First-principles data

| compound | space group | method | superconducting transition temperature for μ* = 0.10 [K] | superconducting transition temperature for μ* = 0.16 [K] |
|---|---|---|---|---|
| Ta3SnS6 | P63/mcm, no. 193 | r2SCAN | 0.49 | 0.00 |
| Bi2AuPd | P-3m1, no. 164 | PBEsol + SOC | 0.80 | 0.21 |
| Zr6N | P-31m, no. 162 | r2SCAN | 4.0 | 1.7 |
| YNiIn2 | Cmcm | r2SCAN | 0.00 | 0.00 |
| GaZr | I41/amd, no. 141 | r2SCAN | 0.00 | 0.00 |
| Ti8ON7 | Fm-3m | r2SCAN | 12 | 5.6 |
| B2 TlLa | - | PBEsol + SOC | 0.43 | 0.11 |
| SnCa2Ge2 | P4/mbm, no. 127 | PBEsol + SOC | 1.4 | 0.38 |
| MgZn2-type Tc2Th | - | r2SCAN | 3.5 | 1.8 |
| r-Al2Ti | - | r2SCAN | 0.00 | 0.00 |
| AgCu4Zr | F-43m, no. 216 | r2SCAN | 1.8 | 0.50 |
| Al3Au4 | I4/mmm, no. 139 | PBEsol + SOC | 0.00 | 0.00 |
| CuPt2Mg3Y3 | P-62m, no. 189 | PBEsol + SOC | 0.69 | 0.12 |
| delafossite CoPdO2 | R-3m | r2SCAN | 0.00 | 0.00 |
| Al2AgPtLa | P4/nmm, no. 129 | PBEsol + SOC | 1.4 | 0.46 |
| Ru7W | P-6m2, no. 187 | r2SCAN | 3.8 | 1.3 |
| InTi2C MAX phase | - | r2SCAN | 0.00 | 0.00 |
| B11 AuTi | P4/nmm, no. 129 | PBEsol + SOC | 0.00 | 0.00 |
| Zn2Pd3Ba | P6/mmm, no. 191 | r2SCAN | 0.00 | 0.00 |